| crystal | space group | method | ratio of upper to lower edge energy of the lowest-energy phonon gap with the r2SCAN meta-GGA (taken as 1 if gapless) | zero-point energy EZP from r2SCAN phonons [meV atom⁻¹] | r²SCAN-calculated S_vib at 298 K [J/(mol K)] | experiment |
|---|---|---|---|---|---|---|
| SrNb8O14 | Pbam | r2SCAN, harmonic | 1.03 | 65.0 | 430 | - |
| NaBaBO3 | C2/m | r2SCAN+rVV10, harmonic | 1.64 | 78.0 | 130.8 | - |
| GeS2 | Fd-3m | r2SCAN, harmonic | 1.09 | 42.0 | 79.8 | GeS2 (phase not stated): standard entropy 87.4 J/(mol K) (298 K) |
| Pb3(PO4)2 | C2/c | r2SCAN, harmonic | 1.28 | 73.4 | 334 | standard entropy 353.2 J/(mol K) (298.15 K) |